{"compound": "Bi4Se3S3", "space_group": "Pmc21", "system": "at T = 300 K", "method": "r²SCAN+rVV10", "cubic force at classical thermal amplitudes (% of harmonic)": 19, "four-phonon percentage of the total scattering rate of heat-carrying phonons": 9, "percentage of lattice thermal conductivity from wave-like tunnelling": 18}
{"compound": "BTe", "space_group": "R-3m", "system": "at 300 K", "method": "r²SCAN+rVV10", "cubic force at classical thermal amplitudes (% of harmonic)": 14, "four-phonon percentage of the total scattering rate of heat-carrying phonons": 4, "percentage of lattice thermal conductivity from wave-like tunnelling": 0.00}